Crystal	Symmetry	System	Theory	BTE-calculated κ_latt in the direction of easiest heat flow at 300 K (DFT-HSE06) [W/mK]	Tr(κL)/3 of the isotope-pure crystal at 300 K from the phonon Boltzmann equation with HSE06 [W/mK]	Proportion of heat-carrying phonon scattering due to 4-phonon interactions at 300 K (Peierls-Boltzmann equation, HSE06 hybrid functional) [%]	Thermal-conductivity-weighted median phonon mean free path at 300 K from HSE06 BTE calculations [nm]	Lattice thermal conductivity along the a axis at 300 K from the Boltzmann transport equation with HSE06 [W/mK]	BTE-calculated LTC along the b axis at 300 K using HSE06 [W/mK]
rhombohedral CoRh3O6	R3	temperature: 300	HSE06 hybrid DFT	67.62	64.76	1.0	217.3	63.28	63.28